Computed values

Calculations on MgLa2MoO6 (space group R-3) with PBEsol yield a unit cell volume (hexagonal axes) of 369.5 Å³ and a number of formula units Z of 3.

With HSE06, we obtain for LuY2O4Br (space group R-3m) a unit cell volume (hexagonal axes) of 390.2 Å³, a number of atoms in the cell of 24 and a volume per atom of 16.26 Å³.